First-principles data

| formula | symmetry | functional | remark | undoped conductivity over relaxation time (c, 300 K) [×10¹⁸ per Ω m s] | undoped conductivity over relaxation time (c, 600 K) [×10¹⁸ per Ω m s] | undoped conductivity over relaxation time (c, 900 K) [×10¹⁸ per Ω m s] |
|---|---|---|---|---|---|---|
| Sr3AlSb3 | Cmce | r2SCAN with spin–orbit coupling | The undoped crystal's own electrons and holes change the coefficient by 10 μV/K or more up to 10¹⁹ per cm³ at 900 K, and the second set's often at heavier doping and lower temperature too. Those values hang on the gap, and on giving electrons and holes the same relaxation time. r2SCAN usually makes a gap too narrow. HSE06 gives these bands a gap of 0.83 eV | 4.3e-06 | 0.0071 | 0.11 |